First-principles data

Q: What does HSE06+SOC give for hole carriers in HgKSb [P6$_3$/mmc]?
A: The Seebeck coefficient at 300 K (doping 1e+18 per cm³) is 512 μV/K, the Seebeck coefficient at 300 K (doping 1e+19 per cm³) is 327 μV/K, the Seebeck coefficient at 300 K (doping 1e+20 per cm³) is 134 μV/K and the Seebeck coefficient at 300 K (doping 1e+21 per cm³) is 22 μV/K.

Q: What does HSE06+SOC give for conduction-band electrons in ordered Zr$_{0.75}$Ti$_{0.25}$O$_2$ [I$\bar{4}$2m]?
A: The Seebeck coefficient at 300 K (doping 1e+18 per cm³) is -718 μV/K, the Seebeck coefficient at 300 K (doping 1e+19 per cm³) is -520 μV/K, the Seebeck coefficient at 300 K (doping 1e+20 per cm³) is -322 μV/K and the Seebeck coefficient at 300 K (doping 1e+21 per cm³) is -137 μV/K.

Task: estimate the r2SCAN+SOC result for electrons in KMgSb [P4/nmm].
Answer: Seebeck coefficient at 300 K (doping 1e+18 per cm³) -379 μV/K, Seebeck coefficient at 300 K (doping 1e+19 per cm³) -191 μV/K, Seebeck coefficient at 300 K (doping 1e+20 per cm³) -64 μV/K and Seebeck coefficient at 300 K (doping 1e+21 per cm³) -47 μV/K

Q: What does r2SCAN+SOC give for holes in MgGa2TeO6 [C2/c]?
A: The Seebeck coefficient at 300 K (doping 1e+18 per cm³) is 762 μV/K, the Seebeck coefficient at 300 K (doping 1e+19 per cm³) is 564 μV/K, the Seebeck coefficient at 300 K (doping 1e+20 per cm³) is 366 μV/K and the Seebeck coefficient at 300 K (doping 1e+21 per cm³) is 174 μV/K.

Q: What does HSE06+SOC give for conduction-band electrons in GaBi$_3$O$_6$ [Cmc2$_1$]?
A: The Seebeck coefficient at 300 K (doping 1e+18 per cm³) is -521 μV/K, the Seebeck coefficient at 300 K (doping 1e+19 per cm³) is -326 μV/K, the Seebeck coefficient at 300 K (doping 1e+20 per cm³) is -151 μV/K and the Seebeck coefficient at 300 K (doping 1e+21 per cm³) is -44 μV/K.

Q: What does HSE06+SOC give for conduction-band electrons in NiMgSrH$_4$ [P2$_1$3]?
A: The Seebeck coefficient at 300 K (doping 1e+18 per cm³) is -699 μV/K, the Seebeck coefficient at 300 K (doping 1e+19 per cm³) is -501 μV/K, the Seebeck coefficient at 300 K (doping 1e+20 per cm³) is -304 μV/K and the Seebeck coefficient at 300 K (doping 1e+21 per cm³) is -121 μV/K.

Task: estimate the HSE06+SOC result for electrons in K3YF6 [P21/c].
Answer: Seebeck coefficient at 300 K (doping 1e+18 per cm³) -422 μV/K, Seebeck coefficient at 300 K (doping 1e+19 per cm³) -230 μV/K and Seebeck coefficient at 300 K (doping 1e+20 per cm³) -78 μV/K

Q: What does HSE06+SOC give for hole carriers in Bi$_2$S$_6$O$_{21}$ [P$\bar{1}$] (remark: The holes are so heavy that they may hop rather than move in bands, which the calculation assumes)?
A: The Seebeck coefficient at 300 K (doping 1e+18 per cm³) is 684 μV/K, the Seebeck coefficient at 300 K (doping 1e+19 per cm³) is 486 μV/K, the Seebeck coefficient at 300 K (doping 1e+20 per cm³) is 286 μV/K and the Seebeck coefficient at 300 K (doping 1e+21 per cm³) is 80 μV/K.

Q: What does HSE06+SOC give for conduction-band electrons in cubic Sn$_2$K$_2$O$_3$?
A: The Seebeck coefficient at 300 K (doping 1e+18 per cm³) is -502 μV/K, the Seebeck coefficient at 300 K (doping 1e+19 per cm³) is -306 μV/K, the Seebeck coefficient at 300 K (doping 1e+20 per cm³) is -130 μV/K and the Seebeck coefficient at 300 K (doping 1e+21 per cm³) is -62 μV/K.

Q: What does r2SCAN+SOC give for conduction-band electrons in GeAsTe$_3$ [P$\bar{3}$1m] (remark: The undoped crystal's own electrons and holes change the coefficient by 10 μV/K or more up to 10¹⁸ per cm³ at 600 K and up to 10¹⁹ at 900 K, and the second set's often at heavier doping and lower temperature too. Those values hang on the gap, and on giving electrons and holes the same relaxation time. r2SCAN usually makes a gap too narrow. HSE06 gives these bands a gap of 0.53 eV)?
A: The Seebeck coefficient at 300 K (doping 1e+18 per cm³) is -258 μV/K, the Seebeck coefficient at 300 K (doping 1e+19 per cm³) is -141 μV/K, the Seebeck coefficient at 300 K (doping 1e+20 per cm³) is -64 μV/K and the Seebeck coefficient at 300 K (doping 1e+21 per cm³) is -39 μV/K.

Q: What does r2SCAN+SOC give for electrons in Sn2IF3 [Cmcm]?
A: The Seebeck coefficient at 300 K (doping 1e+18 per cm³) is -573 μV/K, the Seebeck coefficient at 300 K (doping 1e+19 per cm³) is -376 μV/K, the Seebeck coefficient at 300 K (doping 1e+20 per cm³) is -191 μV/K and the Seebeck coefficient at 300 K (doping 1e+21 per cm³) is -66 μV/K.

Task: estimate the r2SCAN+SOC result for hole carriers in alpha-Zn$_3$P$_2$O$_8$.
Answer: Seebeck coefficient at 300 K (doping 1e+18 per cm³) 674 μV/K, Seebeck coefficient at 300 K (doping 1e+19 per cm³) 475 μV/K, Seebeck coefficient at 300 K (doping 1e+20 per cm³) 280 μV/K and Seebeck coefficient at 300 K (doping 1e+21 per cm³) 108 μV/K

Q: What does r2SCAN+SOC give for hole carriers in GaNi$_2$Hf$_2$Sb [I$\bar{4}$2d] (remark: The undoped crystal's own electrons and holes change the coefficient by 10 μV/K or more up to 10¹⁹ per cm³ at 600 K and up to 10²⁰ at 900 K, and the second set's often at heavier doping and lower temperature too. Those values, of which some even have their sign reversed, hang on the gap, and on giving electrons and holes the same relaxation time. HSE06 gives these bands a gap of 0.50 eV)?
A: The Seebeck coefficient at 300 K (doping 1e+18 per cm³) is 588 μV/K, the Seebeck coefficient at 300 K (doping 1e+19 per cm³) is 394 μV/K, the Seebeck coefficient at 300 K (doping 1e+20 per cm³) is 218 μV/K and the Seebeck coefficient at 300 K (doping 1e+21 per cm³) is 76 μV/K.

Task: estimate the r2SCAN+SOC result for hole carriers in Sc$_2$C$_3$N$_6$ [C2/m].
Answer: Seebeck coefficient at 300 K (doping 1e+18 per cm³) 592 μV/K, Seebeck coefficient at 300 K (doping 1e+19 per cm³) 394 μV/K, Seebeck coefficient at 300 K (doping 1e+20 per cm³) 203 μV/K and Seebeck coefficient at 300 K (doping 1e+21 per cm³) 50 μV/K

Q: What does r2SCAN+SOC give for conduction-band electrons in Ca$_2$Se$_3$O$_8$ [P$\bar{1}$]?
A: The Seebeck coefficient at 300 K (doping 1e+18 per cm³) is -656 μV/K, the Seebeck coefficient at 300 K (doping 1e+19 per cm³) is -458 μV/K, the Seebeck coefficient at 300 K (doping 1e+20 per cm³) is -261 μV/K and the Seebeck coefficient at 300 K (doping 1e+21 per cm³) is -81 μV/K.

Q: What does DFT-HSE06 give for hole carriers in TbAsO$_4$ [I4$_1$/amd]?
A: The Seebeck coefficient at 300 K (doping 1e+18 per cm³) is 762 μV/K, the Seebeck coefficient at 300 K (doping 1e+19 per cm³) is 564 μV/K, the Seebeck coefficient at 300 K (doping 1e+20 per cm³) is 368 μV/K and the Seebeck coefficient at 300 K (doping 1e+21 per cm³) is 183 μV/K.

Task: estimate the HSE06+SOC result for conduction-band electrons in ilmenite BiNaO$_3$.
Answer: Seebeck coefficient at 300 K (doping 1e+18 per cm³) -375 μV/K, Seebeck coefficient at 300 K (doping 1e+19 per cm³) -187 μV/K and Seebeck coefficient at 300 K (doping 1e+20 per cm³) -57 μV/K

Task: estimate the r2SCAN+SOC result for hole carriers in Mg$_7$Sr$_6$H$_{26}$ [C2/m].
Answer: Seebeck coefficient at 300 K (doping 1e+18 per cm³) 640 μV/K, Seebeck coefficient at 300 K (doping 1e+19 per cm³) 441 μV/K, Seebeck coefficient at 300 K (doping 1e+20 per cm³) 244 μV/K and Seebeck coefficient at 300 K (doping 1e+21 per cm³) 51 μV/K

Task: estimate the HSE06+SOC result for conduction-band electrons in Rh$_3$ZrB [Pm$\bar{3}$m].
Answer: Seebeck coefficient at 300 K (doping 1e+18 per cm³) -11 μV/K, Seebeck coefficient at 300 K (doping 1e+19 per cm³) -12 μV/K, Seebeck coefficient at 300 K (doping 1e+20 per cm³) -15 μV/K and Seebeck coefficient at 300 K (doping 1e+21 per cm³) -17 μV/K

Q: What does HSE06+SOC give for holes in Y6SeO12 [R-3]?
A: The Seebeck coefficient at 300 K (doping 1e+18 per cm³) is 757 μV/K, the Seebeck coefficient at 300 K (doping 1e+19 per cm³) is 559 μV/K, the Seebeck coefficient at 300 K (doping 1e+20 per cm³) is 361 μV/K and the Seebeck coefficient at 300 K (doping 1e+21 per cm³) is 169 μV/K.

Task: estimate the HSE06+SOC result for conduction-band electrons in PtLi$_2$H$_6$ [Fm$\bar{3}$m].
Answer: Seebeck coefficient at 300 K (doping 1e+18 per cm³) -472 μV/K, Seebeck coefficient at 300 K (doping 1e+19 per cm³) -277 μV/K, Seebeck coefficient at 300 K (doping 1e+20 per cm³) -107 μV/K and Seebeck coefficient at 300 K (doping 1e+21 per cm³) -26 μV/K

Task: estimate the HSE06+SOC result for hole carriers in CdLiBO$_3$ [P$\bar{1}$].
Answer: Seebeck coefficient at 300 K (doping 1e+18 per cm³) 770 μV/K, Seebeck coefficient at 300 K (doping 1e+19 per cm³) 572 μV/K, Seebeck coefficient at 300 K (doping 1e+20 per cm³) 374 μV/K and Seebeck coefficient at 300 K (doping 1e+21 per cm³) 182 μV/K

Q: What does r2SCAN+SOC give for hole carriers in HgAg$_2$SI$_2$ [Cmc2$_1$]?
A: The Seebeck coefficient at 300 K (doping 1e+18 per cm³) is 570 μV/K, the Seebeck coefficient at 300 K (doping 1e+19 per cm³) is 373 μV/K, the Seebeck coefficient at 300 K (doping 1e+20 per cm³) is 188 μV/K and the Seebeck coefficient at 300 K (doping 1e+21 per cm³) is 67 μV/K.

Task: estimate the HSE06+SOC result for holes in BiInWO6 [P-31c].
Answer: Seebeck coefficient at 300 K (doping 1e+18 per cm³) 406 μV/K, Seebeck coefficient at 300 K (doping 1e+19 per cm³) 215 μV/K, Seebeck coefficient at 300 K (doping 1e+20 per cm³) 67 μV/K and Seebeck coefficient at 300 K (doping 1e+21 per cm³) 35 μV/K